Calculated properties

Within r2SCAN+rVV10, ZrBr4 (C2/c) is found to have a formation enthalpy of -1.58 eV/atom. Experiment gives ZrBr4 (Pa-3) a formation enthalpy of -760.7 kJ/mol (single crystal, 298.15 K, solution calorimetry).
BiVO₃F (P2₁/c) was studied in r2SCAN+U, where its formation enthalpy equals -2.24 eV/atom.
Within r2SCAN, Ba₂CaWO₆ (C2/m) is found to have a formation enthalpy of -3.07 eV/atom.
Within r2SCAN, TbNiGe₂ (Cmcm) is found to have a formation enthalpy of -0.77 eV/atom.